First-principles data

compound; symmetry; system; theory; remark; result
potassium copper zirconium sulfide KCuZrS3; Cmcm; Mg dopant on a Cu site (Mg_Cu); DFT-HSE06; -; "ε(+/0) − Ev 1.47 eV; Ec − ε(+/0) 0.01 eV"
ZnGaAsS; R3m; Co on Zn's site; DFT-HSE06; -; "ε(0/-) − Ev 1.51 eV; Ec − ε(0/-) 0.41 eV"
lanthanum copper gallium selenide La2CuGaSe5; Cmc21; Cu-site vacancy (V_Cu); DFT-HSE06; -; "ε(0/-) − Ev 0.03 eV; Ec − ε(0/-) 1.37 eV"
lithium niobium oxide Li3NbO4; P2/c; Nb-site vacancy (V_Nb); DFT-HSE06; -; "ε(2-/3-) − Ev 3.25 eV; Ec − ε(2-/3-) 2.23 eV; ε(3-/5-) − Ev 3.41 eV; Ec − ε(3-/5-) 2.07 eV"
zinc indium gallium oxide ZnInGaO4; R3m; Au dopant on a Zn site (Au_Zn); r2SCAN with HSE06 band edges; -; "ε(2+/+) − Ev 0.69 eV; Ec − ε(2+/+) 2.32 eV; ε(+/0) − Ev 2.04 eV; Ec − ε(+/0) 0.96 eV; ε(0/-) − Ev 2.43 eV; Ec − ε(0/-) 0.58 eV"
bromellite (BeO); -; S dopant on an O site (S_O); DFT-HSE06; further charges may be stable; "ε(0/2-) − Ev 8.99 eV; Ec − ε(0/2-) 0.59 eV"
gallium aluminum phosphide GaAlP2; R3m; interstitial H atom (H_i); DFT-HSE06; -; "ε(+/-) − Ev 1.19 eV; Ec − ε(+/-) 1.07 eV"
HfZr3O8; P1; Zr vacancy, site 1a at 0.0 0.5 0.56; r2SCAN with HSE06 band edges; -; "ε(2-/4-) − Ev 1.78 eV; Ec − ε(2-/4-) 3.76 eV"
Ba3BO3As; P63/mmc; B-site vacancy (V_B); DFT-HSE06; further charges may be stable; "ε(-/3-) − Ev 0.68 eV; Ec − ε(-/3-) 1.62 eV"
γ-LiBO2; -; interstitial H atom (H_i); DFT-HSE06; -; "ε(+/-) − Ev 5.17 eV; Ec − ε(+/-) 4.05 eV"
CuY3SiS7; P63; Mg dopant on an Y site (Mg_Y); r2SCAN with HSE06 band edges; further charges may be stable; "ε(0/-) − Ev 0.58 eV; Ec − ε(0/-) 2.17 eV"
Si5O25P6; R-3; native O interstitial (O_i); r2SCAN with HSE06 band edges; further charges may be stable; "ε(0/-) − Ev 2.85 eV; Ec − ε(0/-) 5.00 eV; ε(-/2-) − Ev 4.31 eV; Ec − ε(-/2-) 3.53 eV"